Simulation summary

r2SCAN meta-GGA gives LaY4S5 [Immm, #71] a permittivity at 633 nm (ε1) of -6.2 and a permittivity at 633 nm (ε2) of 2.1. r2SCAN meta-GGA gives Y2NiSn6 [Cmmm] a permittivity at 633 nm (ε1) of -4.2 and a permittivity at 633 nm (ε2) of 24. r2SCAN meta-GGA predicts that Ca2Cu3P4 [Ibam, #72] has a permittivity at 633 nm (ε1) of 8.8 and a permittivity at 633 nm (ε2) of 10. r2SCAN meta-GGA gives Rh4PdAl5 [P4/mmm] a permittivity at 633 nm (ε1) of -3.4 and a permittivity at 633 nm (ε2) of 12. r2SCAN meta-GGA predicts that Ti6SnN [R-3m] has a permittivity at 633 nm (ε1) of 1.8 and a permittivity at 633 nm (ε2) of 33. r2SCAN meta-GGA gives Mg2ZrNb3N6 [C2/m, #12] a permittivity at 633 nm (ε1) of -3.3 and a permittivity at 633 nm (ε2) of 10. r2SCAN meta-GGA gives HfIr4Zn2Sn [P4/mmm] a permittivity at 633 nm (ε1) of 4.2 and a permittivity at 633 nm (ε2) of 19. r2SCAN meta-GGA gives TaCuSi [Imma] a permittivity at 633 nm (ε1) of 6.3 and a permittivity at 633 nm (ε2) of 23. r2SCAN meta-GGA predicts that La3Sn2Ge2 [Immm, #71] has a permittivity at 633 nm (ε1) of 2.9 and a permittivity at 633 nm (ε2) of 13. r2SCAN meta-GGA gives ZrAu3Zn [C2/m] a permittivity at 633 nm (ε1) of 2.9 and a permittivity at 633 nm (ε2) of 23. r2SCAN meta-GGA gives NbV2Mn3 [P4/mmm, #123] a permittivity at 633 nm (ε1) of 1.7 and a permittivity at 633 nm (ε2) of 31. r2SCAN meta-GGA gives Hf3GeC2 [P63/mmc, #194] a permittivity at 633 nm (ε1) of 2.3 and a permittivity at 633 nm (ε2) of 21. r2SCAN+rVV10 gives Zr5As2Te4 [R-3m, #166] a permittivity at 633 nm (ε1) of 1.2 and a permittivity at 633 nm (ε2) of 18. r2SCAN meta-GGA gives Zr3Ni8Cu [R3m] a permittivity at 633 nm (ε1) of -7.2 and a permittivity at 633 nm (ε2) of 25. r2SCAN meta-GGA gives Y3Ir2In3 [P-62m, #189] a permittivity at 633 nm (ε1) of -6.1 and a permittivity at 633 nm (ε2) of 17. r2SCAN meta-GGA gives YNiRhGa2 [I-4m2, #119] a permittivity at 633 nm (ε1) of -5.4 and a permittivity at 633 nm (ε2) of 16.